formula; symmetry; method; strongest infrared line [cm-1]; strongest infrared line's intensity [km/mol]; total infrared intensity [km/mol]; highest polar longitudinal frequency [cm-1]
Zn2FeP2O8; P-1; r2SCAN+U and HSE06; 973; 1760; 8243; 1294
GaInZn4O7; P63/mmc; DFT (r2SCAN); 351; 1921; 7107; 634